DFT results

tetragonal InPtSi in P4/nmm, No. 129 was studied in r2SCAN meta-GGA, where its total spin moment equals 0.00 μB/formula unit.

cubic AlCoFeTa in F-43m, No. 216 was studied in r2SCAN meta-GGA, where its total spin moment equals 0.00 μB/formula unit.